First-principles data

1. MgWO₄ in C2/c, #15: r²SCAN+D3(BJ) conventional cell volume (24 atoms) 280.7 Å³
2. CoRhAs₂ in Pmn2₁, #31: hybrid DFT (HSE06) unit cell volume (Z = 2) 113.2 Å³